Simulation summary

r2SCAN predicts that the Sc-Zr-Ru compound Sc<sub>3</sub>ZrRu<sub>4</sub> (space group R-3m) has a mean interband ε″ (800–2500 nm) of 13. r2SCAN gives Rh<sub>6</sub>Ga<sub>5</sub>Si (rhodium gallium silicide) (space group Immm) a mean interband ε″ (800–2500 nm) of 17. r2SCAN gives the Ir-Pt compound IrPt<sub>2</sub> (space group P-3m1) a mean interband ε″ (800–2500 nm) of 78. r2SCAN gives Ni<sub>2</sub>Ga<sub>2</sub>Si (nickel gallium silicide) (space group P-3m1) a mean interband ε″ (800–2500 nm) of 16. r2SCAN predicts that the Hf-Ti-Mn compound HfTi<sub>2</sub>Mn (space group Immm) has a mean interband ε″ (800–2500 nm) of 30. r2SCAN gives Ti<sub>2</sub>TlC (titanium thallium carbide) (space group P6<sub>3</sub>/mmc) a mean interband ε″ (800–2500 nm) of 29. r2SCAN gives ZrCoP (zirconium cobalt phosphide) (space group P2<sub>1</sub>/m) a mean interband ε″ (800–2500 nm) of 28. r2SCAN predicts that the Hf-Cu-Zn compound Hf<sub>6</sub>CuZn<sub>5</sub> (space group Immm) has a mean interband ε″ (800–2500 nm) of 27. r2SCAN predicts that Ti5Ga2C3 (space group R-3m) has a mean interband ε″ (800–2500 nm) of 24. r2SCAN predicts that CdMo<sub>6</sub>S<sub>8</sub> (cadmium molybdenum sulfide) (space group R-3) has a mean interband ε″ (800–2500 nm) of 6.5. r2SCAN predicts that La<sub>8</sub>RuPd<sub>2</sub>C (lanthanum ruthenium palladium carbide) (space group P2/m) has a mean interband ε″ (800–2500 nm) of 34. r2SCAN predicts that the Cu-Au-Ga compound Cu<sub>4</sub>AuGa (space group Pmmn) has a mean interband ε″ (800–2500 nm) of 29. r2SCAN predicts that Hf (space group Fmm2) has a mean interband ε″ (800–2500 nm) of 41. r2SCAN gives the Sr-Ca-Ni compound SrCa<sub>3</sub>Ni (space group Pm-3m) a mean interband ε″ (800–2500 nm) of 24. r2SCAN predicts that the Nb-Ir-Pd compound Nb<sub>3</sub>Ir<sub>2</sub>Pd (space group P4/mmm) has a mean interband ε″ (800–2500 nm) of 35. r2SCAN predicts that the La-Zn-In compound LaZnIn<sub>2</sub> (space group Cmcm) has a mean interband ε″ (800–2500 nm) of 41. r2SCAN predicts that V<sub>4</sub>ZnGaC<sub>2</sub> (vanadium zinc gallium carbide) (space group P-6m2) has a mean interband ε″ (800–2500 nm) of 36. r2SCAN gives Y<sub>2</sub>IrAuC (yttrium iridium gold carbide) (space group P4/mmm) a mean interband ε″ (800–2500 nm) of 23. r2SCAN gives La<sub>2</sub>Ru<sub>12</sub>Si<sub>7</sub> (lanthanum ruthenium silicide) (space group P-6) a mean interband ε″ (800–2500 nm) of 46. r2SCAN+rVV10 gives the Ba-Sr-Pt compound BaSrPt (space group P3m1) a mean interband ε″ (800–2500 nm) of 21. r2SCAN predicts that As<sub>3</sub>P (space group Pmm2) has a mean interband ε″ (800–2500 nm) of 39. r2SCAN predicts that Sr<sub>2</sub>AgZnN (strontium silver zinc nitride) (space group P2<sub>1</sub>/m) has a mean interband ε″ (800–2500 nm) of 15. r2SCAN predicts that the La-Ni-Ag compound La<sub>3</sub>Ni<sub>8</sub>Ag (space group R3m) has a mean interband ε″ (800–2500 nm) of 48. r2SCAN predicts that ScHf3Ge4 (space group Pm) has a mean interband ε″ (800–2500 nm) of 30. r2SCAN gives Sr<sub>3</sub>Pt<sub>2</sub>Si<sub>4</sub> (strontium platinum silicide) (space group C2/m) a mean interband ε″ (800–2500 nm) of 19. r2SCAN gives Pt<sub>5</sub>SiSb (space group P4/mmm) a mean interband ε″ (800–2500 nm) of 32. r2SCAN gives the Sc-Ti-Ru compound Sc<sub>3</sub>TiRu<sub>4</sub> (space group P4/mmm) a mean interband ε″ (800–2500 nm) of 12. r2SCAN gives ThCo<sub>2</sub>Ge<sub>2</sub> (thorium cobalt germanide) (space group I4/mmm) a mean interband ε″ (800–2500 nm) of 16. r2SCAN gives Pd2Pt3Au (space group C2/m) a mean interband ε″ (800–2500 nm) of 57. r2SCAN gives the Ta-Nb-Ru-Rh compound TaNbRuRh (space group I-4m2) a mean interband ε″ (800–2500 nm) of 18. r2SCAN predicts that CeTcIrSi<sub>2</sub> (cerium technetium iridium silicide) (space group I-4m2) has a mean interband ε″ (800–2500 nm) of 35. r2SCAN predicts that the Mg-Au-Sn compound Mg<sub>2</sub>Au<sub>6</sub>Sn (space group C2/m) has a mean interband ε″ (800–2500 nm) of 52.